Simulation summary

| Compound | Symmetry | Theory | Result |
|---|---|---|---|
| ScH2Br | R-3m | r²SCAN+rVV10 | average self-force constant of Sc 172 N/m; average self-force constant of H 66 N/m; average self-force constant of Br 99 N/m |
| HgCdSeS | R3m | r²SCAN+rVV10 | average self-force constant of Hg 74 N/m; average self-force constant of Cd 86 N/m; average self-force constant of Se 118 N/m; average self-force constant of S 116 N/m |